## NiCo₂Y₃ [P4/mmm, no. 123]
mBEEF results
DOS within ~0.4 eV of EF: 0.516 states/eV per atom
spin polarization near EF: 7.91 %
largest local magnetic moment (spin contribution): 1.422 μB

## P63/mmc VP(10-10) on P-3m1 CaMg2Sb2(10-11)
r2SCAN+rVV10 results
remark: this method failed a lab check: work of separation
work of separation (WoS): 0.71 J m⁻²

## Sr5Ge3 on SiGe(110)
r2SCAN meta-GGA results
interfacial energy: 0.46 J m⁻²

## Ni₄ZrHf [P3̄m1, no. 164]
r2SCAN meta-GGA results
calculated band gap: 0.0 eV

## NbNaSe₃ [R3̄, no. 148]
vdW-DF-cx results
calculated smallest valence-to-conduction band gap at the same k-point: 1.083 eV

## RuEuO₄ [Pbcn, no. 60]
r2SCAN meta-GGA results
magnetic moment: 0.0 μB per atom

## InPd₅Ge [P4/mmm, no. 123]
r2SCAN meta-GGA results
shear modulus: 55.5 GPa
E-modulus: 149 GPa
Poisson's ratio (μ): 0.34
ρ: 10.6 g/cm^3
B: 160 GPa
elastic anisotropy index Aᵁ: 0.36

## GaCu₂Zr [Fm3̄m, no. 225], uniaxial [111] strain of -1.5%
SevenNet-0 (machine-learned potential) results
frequency of the lowest Γ-point optical mode (negative values denote imaginary frequencies): 106.4 cm-1

## AgPdSc [Cmcm, no. 63]
r2SCAN meta-GGA results
density of electronic states at εF: 0.51 per eV per atom

## V₂AlC (vanadium aluminum carbide) [R3̄m, no. 166]
r2SCAN meta-GGA results
average interband dielectric loss factor ε″ over the 800–2500 nm band: 41

## Np₂CrBa₃O₉ [Cm, no. 8]
r2SCAN+U results
NN Cr–O separation: 1.99 Å
NN Np–O separation: 2.12 Å
NN Ba–O separation: 2.93 Å

## GaCuLa₂ [P4/mmm, no. 123]
r2SCAN meta-GGA results
color coordinate L*: 82
a* value: -1
b* (CIELAB color): 2
C*: 2